Computed values

crystal & symmetry & theory & remark & magnetic moment [μB per formula unit] \\
\hline
Pt6Rh4NdLa & Immm, no. 71 & r²SCAN & another spin order may be lower & 3.03 \\
FeTiB6 & Pmn21, no. 31 & r²SCAN & - & 0.00 \\
C7H9CoNO7 & P-1, no. 2 & r2SCAN+U+rVV10 & - & 3.0 \\
AlNi4 & Imma, no. 74 & PBEsol+SOC & - & 0.51 \\
ZnTbCsSe3 & Cmcm, no. 63 & HSE & 4f moments left out & 0.00 \\
Cu3Ge4As7 & C2, no. 5 & r²SCAN & - & 0.00 \\
TaTi4C2N3 & Immm, no. 71 & r²SCAN & - & 0.00 \\
Al2Cu2Si3P4Se4 & P-4, no. 81 & HSE & - & 0.00 \\
AlGdK2Te4 & I-42m, no. 121 & r²SCAN & - & 7.00 \\
Ra2HBr2F & P4/nmm & r²SCAN & - & 0.00 \\
FeMg5O6 & C2/m, no. 12 & r2SCAN+U & - & 0.00 \\
Cu2La & P6/mmm, no. 191 & r²SCAN & - & 0.00 \\
BeZn3S4 & R3m, no. 160 & r²SCAN & - & 0.00 \\
InCo6GaN2 & P4/mmm, no. 123 & GGA-PBEsol & another spin order may be lower & 4.38 \\
VZrO3 & R3c, no. 161 & r2SCAN+U & - & 0.00 \\
NbVO4 & I41md & HSE & - & 2.00 \\
Al4Co2MoW & Pmm2, no. 25 & GGA-PBEsol & not the ground state & 0.87 \\
GaCuGe2P4 & I-4, no. 82 & r2SCAN+rVV10 & - & 0.00 \\
SnPtF6 & R-3, no. 148 & r²SCAN & - & 0.00 \\
CaAg4Al8 & I4/mmm & r²SCAN & - & 0.00 \\
Co2RuPd & P21/m & HSE & another spin order may be lower & 5.81 \\
IrMnGe & Pnma, no. 62 & r²SCAN & - & 4.01 \\
GaCuCoMn & F-43m, no. 216 & r²SCAN & - & 5.4 \\
Al2FeMn2 & I4/mmm, no. 139 & r²SCAN & - & 0.00 \\
half-Heusler IrZrAs & - & r²SCAN & - & 0.00 \\
Co3AsP & R3m & r2SCAN+rVV10 & - & 0.00 \\
Fe2SeTe & P4mm, no. 99 & rev-vdW-DF2 & other calculations of this phase find no net moment & 3.50 \\
GaCu2Sr2 & R-3m, no. 166 & r²SCAN & - & 0.00 \\
GaBS3 & Cc, no. 9 & r²SCAN & - & 0.00 \\
Ba12Sb5P2 & C2/m, no. 12 & r2SCAN+rVV10 & - & 2.69 \\
NiPt6Fe2 & Fmmm, no. 69 & r²SCAN & - & 9.84 \\
Tm6Ta5C11 & C2/m & r²SCAN & 4f moments left out & 0.00 \\